Simulation summary

Calculations on CuMgPt2O6 [#65] with r2SCAN yield an average volume per atom of 10.8 Å³ per atom.
Calculations on Cs2MgI2Cl2 [#139] (-0.75% [100] uniaxial strain) with PET-MAD-S 1.6 (machine-learned potential) yield an energy difference ΔE with respect to the unstrained lattice of 0.140 meV/atom and a uniaxial stress (+ tensile, − compressive) of -0.169 GPa.